Computed values

compound	symmetry	theory	result
2H-gallium antimonide	-	r2SCAN+rVV10 and r2SCAN	largest longitudinal e 0.29 C/m²; largest longitudinal d 2.7 pC/N; largest shear d 3.4 pC/N; size of hydrostatic d 0.5 pC/N; largest longitudinal g 19.6 mV m/N; largest thickness coupling k2 0.5 %
MgBeSi2P4	I-4	r²SCAN	largest longitudinal e 0.06 C/m²; largest longitudinal d 0.4 pC/N; largest shear d 0.9 pC/N; size of hydrostatic d 0.0 pC/N; largest longitudinal g 4.9 mV m/N; largest thickness coupling k2 0.0 %
LiI	P63mc	r2SCAN+rVV10 and r2SCAN	largest longitudinal e 0.20 C/m²; largest longitudinal d 14.2 pC/N; largest shear d 20.6 pC/N; size of hydrostatic d 0.4 pC/N; largest longitudinal g 297 mV m/N; largest thickness coupling k2 3.4 %
AuBrF6	P21	r2SCAN+rVV10 and r2SCAN	largest longitudinal e 0.10 C/m²
K3La(AsO4)2	P21	r²SCAN	largest longitudinal e 0.40 C/m²; largest longitudinal d 5.5 pC/N; largest shear d 8.0 pC/N; size of hydrostatic d 1.7 pC/N; largest longitudinal g 47.0 mV m/N; largest thickness coupling k2 1.5 %
Ba2Ca2BiAsO	I4mm	r2SCAN+rVV10 and r2SCAN	largest longitudinal e 0.44 C/m²; largest longitudinal d 7.6 pC/N; largest shear d 8.1 pC/N; size of hydrostatic d 1.2 pC/N; largest longitudinal g 42.3 mV m/N; largest thickness coupling k2 1.4 %
Ag6SeSF2	P1	r²SCAN	largest longitudinal e 0.42 C/m²; largest thickness coupling k2 2.2 %; largest clamped film e31f 0.84 C/m²
NaVO2F2	P21	r²SCAN	largest longitudinal e 2.97 C/m²; largest longitudinal d 31.4 pC/N; largest shear d 36.3 pC/N; size of hydrostatic d 11.7 pC/N; largest longitudinal g 105 mV m/N; largest thickness coupling k2 26.1 %